Crystal, Space group, Theory, Cell volume per atom [Å³/atom]
rhombohedral BiGeTe3, "R-3, No. 148", r2SCAN+rVV10, 33.9